First-principles data

r2SCAN meta-GGA run on Heusler Ni2ZrIn (space group Fm-3m) finished: unit cell volume (16 atoms) = 246.2 Å³, volume per atom = 15.39 Å³
r2SCAN meta-GGA run on chalcopyrite CdGeAs2 finished: unit cell volume (16 atoms) = 404.2 Å³, volume per atom = 25.26 Å³
r2SCAN+rVV10 run on Ba2SrI6 (space group P-3) finished: unit cell volume (9 atoms) = 373.0 Å³, volume per atom = 41.44 Å³
PET-OMat-S (machine-learned potential) run on In4NPSb2 (space group R3m) finished: cell volume V (hexagonal axes, Z = 3) = 679.3 Å³
DFT-LDA run on AgAuSc (space group I4mm) finished: unit cell volume = 104.2 Å³, number of atoms in the cell = 6, volume per atom = 17.36 Å³
r2SCAN meta-GGA run on rutile-type ZrO2 (space group P4_2/mnm) finished: volume of the conventional unit cell (Z = 2) = 77.31 Å³
PET-OMAD-S (machine-learned potential) run on rutile TiO2 finished: cell volume (6 atoms) = 61.89 Å³
DFT (PBEsol) run on Nb2Ge (space group P4/nmm) finished: volume of the conventional unit cell (Z = 2) = 100.9 Å³, volume per atom = 16.82 Å³
r2SCAN+rVV10 run on LuLaSe3 (space group Pnma) finished: unit cell volume (Z = 4) = 508.2 Å³, volume per atom = 25.41 Å³
r2SCAN+rVV10 run on GaYTe2 (space group R-3m) finished: unit cell volume (hexagonal axes) = 367.9 Å³, number of atoms in the cell = 12
GFN1-xTB (tight binding) run on TiN finished: unit cell volume = 73.50 Å³, number of formula units Z = 4
optB88-vdW run on PbGeP2 (space group I-42d) finished: unit cell volume = 401.6 Å³, number of formula units Z = 4, volume per atom = 25.10 Å³
HISS run on ZnRh3 (space group Pmmm) finished: cell volume = 53.86 Å³, number of formula units Z = 1, volume per atom = 13.46 Å³
r2SCAN meta-GGA run on H5O2F (space group C2) finished: volume of the unit cell (Z = 4) = 274.6 Å³, volume per atom = 8.580 Å³
SevenNet-0 (machine-learned potential) run on B2PSb (space group P3m1) finished: volume of the unit cell (Z = 1) = 60.35 Å³
r2SCAN+rVV10 run on Nb2Te5 (space group Pnma) finished: unit cell volume = 779.8 Å³, number of formula units Z = 4
r2SCAN meta-GGA run on L12 Pt3Ni (space group Pm-3m) finished: cell volume = 57.17 Å³, number of formula units Z = 1, volume per atom = 14.29 Å³
r2SCAN meta-GGA run on Pb2CaSrO6 (space group Pmc2_1) finished: unit cell volume = 284.5 Å³, number of formula units Z = 2
DFT-LDA run on AlHfC2 (space group P4/mmm) finished: volume of the conventional unit cell (4 atoms) = 44.08 Å³
r2SCAN meta-GGA run on BaGaON (space group Pbca) finished: volume of the unit cell = 1026 Å³, number of formula units Z = 16
r2SCAN meta-GGA run on InNa3P2 (space group P2_1/c) finished: volume of the unit cell (Z = 8) = 1054 Å³
r2SCAN meta-GGA run on AgCuLi6Fe2 (space group Cm) finished: volume of the unit cell = 298.1 Å³, number of atoms in the cell = 20, volume per atom = 14.90 Å³
PET-MAD-S 1.6 (machine-learned potential) run on CdPb2SSe2 (space group I4mm) finished: cell volume V (Z = 2) = 318.6 Å³, volume per atom = 26.55 Å³
MACE-MPA-0 (machine-learned potential) run on Ge3SSeTe (space group Cm) finished: cell volume V (12 atoms) = 301.7 Å³